Computed values

According to r2SCAN+rVV10, C6H8AgBrN2 (P2_1/c) has a 46 component of the elastic stiffness tensor in Voigt notation of -0.1 GPa.
According to r2SCAN+U, Zn2Ni3O8 (C2/m) has a 44 component of the elastic stiffness tensor in Voigt notation of 100 GPa, a 55 component of the elastic stiffness tensor in Voigt notation of 58.1 GPa, a 66 component of the elastic stiffness tensor in Voigt notation of 20.2 GPa, a 15 component of the elastic stiffness tensor in Voigt notation of 15.4 GPa, a 25 component of the elastic stiffness tensor in Voigt notation of -14.4 GPa and a 35 component of the elastic stiffness tensor in Voigt notation of -48.5 GPa.
According to r²SCAN, calcium gold tin germanide (Ca3Au7Sn2Ge2) (Imm2) has a 11 component of the elastic stiffness tensor in Voigt notation of 142 GPa, a 12 component of the elastic stiffness tensor in Voigt notation of 57.6 GPa, a 13 component of the elastic stiffness tensor in Voigt notation of 76.9 GPa, a 22 component of the elastic stiffness tensor in Voigt notation of 104 GPa, a 23 component of the elastic stiffness tensor in Voigt notation of 67.5 GPa and a 33 component of the elastic stiffness tensor in Voigt notation of 97.1 GPa.
At the r²SCAN level, titanium vanadium carbide (Ti5VC5) (C2/m) shows a 11 component of the elastic stiffness tensor in Voigt notation of 472 GPa, a 12 component of the elastic stiffness tensor in Voigt notation of 111 GPa, a 13 component of the elastic stiffness tensor in Voigt notation of 130 GPa, a 22 component of the elastic stiffness tensor in Voigt notation of 494 GPa, a 23 component of the elastic stiffness tensor in Voigt notation of 108 GPa and a 33 component of the elastic stiffness tensor in Voigt notation of 459 GPa.
At the r²SCAN level, MgRh4Sn6 intermetallic (I-42m) shows a 11 component of the elastic stiffness tensor in Voigt notation of 203 GPa, a 12 component of the elastic stiffness tensor in Voigt notation of 71.0 GPa, a 13 component of the elastic stiffness tensor in Voigt notation of 75.7 GPa, a 33 component of the elastic stiffness tensor in Voigt notation of 211 GPa, a 44 component of the elastic stiffness tensor in Voigt notation of 60.0 GPa and a 66 component of the elastic stiffness tensor in Voigt notation of 38.1 GPa.
According to r²SCAN, CaMgO7Si2Sr (P2_1) has a 11 component of the elastic stiffness tensor in Voigt notation of 149 GPa, a 12 component of the elastic stiffness tensor in Voigt notation of 51.3 GPa, a 13 component of the elastic stiffness tensor in Voigt notation of 58.0 GPa, a 22 component of the elastic stiffness tensor in Voigt notation of 156 GPa, a 23 component of the elastic stiffness tensor in Voigt notation of 77.6 GPa and a 33 component of the elastic stiffness tensor in Voigt notation of 166 GPa.
According to r²SCAN, potassium hexafluoroosmate(V) (KOsF6) (R-3) has a 11 component of the elastic stiffness tensor in Voigt notation of 41.0 GPa, a 12 component of the elastic stiffness tensor in Voigt notation of 14.4 GPa, a 13 component of the elastic stiffness tensor in Voigt notation of 8.3 GPa, a 33 component of the elastic stiffness tensor in Voigt notation of 40.6 GPa, a 44 component of the elastic stiffness tensor in Voigt notation of 8.7 GPa and a 14 component of the elastic stiffness tensor in Voigt notation of 1.5 GPa.
According to r²SCAN, BaPd2Zn5 (Immm) has a 11 component of the elastic stiffness tensor in Voigt notation of 74.7 GPa, a 12 component of the elastic stiffness tensor in Voigt notation of 35.8 GPa, a 13 component of the elastic stiffness tensor in Voigt notation of 29.9 GPa, a 22 component of the elastic stiffness tensor in Voigt notation of 95.7 GPa, a 23 component of the elastic stiffness tensor in Voigt notation of 37.7 GPa and a 33 component of the elastic stiffness tensor in Voigt notation of 63.0 GPa.
According to r2SCAN+rVV10, Sr2CuZn intermetallic (R3m) has a 11 component of the elastic stiffness tensor in Voigt notation of 49.6 GPa, a 12 component of the elastic stiffness tensor in Voigt notation of 21.5 GPa, a 13 component of the elastic stiffness tensor in Voigt notation of 11.6 GPa, a 33 component of the elastic stiffness tensor in Voigt notation of 28.0 GPa, a 44 component of the elastic stiffness tensor in Voigt notation of 6.3 GPa and a 14 component of the elastic stiffness tensor in Voigt notation of 2.7 GPa.
At the r²SCAN level, AsNb3O24P6 (R3) shows a 11 component of the elastic stiffness tensor in Voigt notation of 101 GPa, a 12 component of the elastic stiffness tensor in Voigt notation of 31.7 GPa, a 13 component of the elastic stiffness tensor in Voigt notation of 36.2 GPa, a 33 component of the elastic stiffness tensor in Voigt notation of 69.1 GPa, a 44 component of the elastic stiffness tensor in Voigt notation of 43.4 GPa and a 14 component of the elastic stiffness tensor in Voigt notation of -10.3 GPa.
At the r²SCAN level, ordered ZrGa0.5Al2.5 (Pbam) shows a 44 component of the elastic stiffness tensor in Voigt notation of 76.1 GPa, a 55 component of the elastic stiffness tensor in Voigt notation of 75.9 GPa and a 66 component of the elastic stiffness tensor in Voigt notation of 61.6 GPa.
At the r2SCAN+U level, C16H12K2N4O22U (P-1) shows a 11 component of the elastic stiffness tensor in Voigt notation of 13.0 GPa, a 12 component of the elastic stiffness tensor in Voigt notation of 11.7 GPa, a 13 component of the elastic stiffness tensor in Voigt notation of 14.5 GPa, a 22 component of the elastic stiffness tensor in Voigt notation of 41.9 GPa, a 23 component of the elastic stiffness tensor in Voigt notation of 16.9 GPa and a 33 component of the elastic stiffness tensor in Voigt notation of 68.7 GPa.